Computed values

Mg15 Si1 (space group P-6m2) | r²SCAN | volume of the conventional unit cell (Z = 1) 348.5 Å³
CuAgZnZrSe4 (space group C2) | PET-OMat-S (machine-learned potential) | volume of the conventional unit cell 403.5 Å³ | number of atoms in the cell 16
Ag1 K1 Te2 Zn1 (space group Cmme) | r2SCAN+rVV10 | volume of the conventional unit cell (20 atoms) 575.8 Å³
Hf16 O48 Ru1 Zn15 (space group R3) | HSE06 | volume of the conventional unit cell (hexagonal axes, Z = 3) 2782 Å³
MgSnAsP (space group I212121) | HSEsol | volume of the conventional unit cell (16 atoms) 410.9 Å³ | volume per atom 25.68 Å³
Cd1 Hg1 Se1 Te1 (space group P3m1) | GGA-PBE | volume of the conventional unit cell (4 atoms) 134.1 Å³
Ag2 Co1 Cu1 (space group P2/m) | GGA-PBEsol | volume of the conventional unit cell 55.72 Å³ | number of atoms in the cell 4
B3 C1 Co8 (space group P422) | SevenNet-l3i5 (machine-learned potential) | volume of the conventional unit cell (12 atoms) 103.4 Å³
RuCuO3 (space group R-3) | PET-OMat-S (machine-learned potential) | volume of the conventional unit cell (hexagonal axes, 30 atoms) 318.2 Å³ | volume per atom 10.61 Å³
W3P (space group Pm-3n) | GGA-PBEsol | volume of the conventional unit cell (8 atoms) 116.1 Å³
Hg1 Se1 Te2 Zn2 (space group Imm2) | PET-MAD-S 1.6+D3(BJ) (machine-learned potential) | volume of the conventional unit cell 338.5 Å³ | number of atoms in the cell 12 | volume per atom 28.21 Å³
C1 K2 N2 (space group C2/m) | r²SCAN | volume of the conventional unit cell (Z = 2) 179.1 Å³
Ga1 Hg1 Se2 (space group R-3m) | vdW-DF-C09 | volume of the conventional unit cell (hexagonal axes) 262.1 Å³ | number of formula units Z 3 | volume per atom 21.84 Å³
Ca1 Cu2 Ge1 Te4 (space group I-42m) | r²SCAN | volume of the conventional unit cell 485.7 Å³ | number of formula units Z 2 | volume per atom 30.36 Å³
Li (space group Im-3m) | GGA-PBE | volume of the conventional unit cell (2 atoms) 40.50 Å³ | volume per atom 20.25 Å³
Bi3 Pd4 Pt1 Sr2 (space group P-4m2) | r²SCAN | volume of the conventional unit cell (Z = 1) 238.2 Å³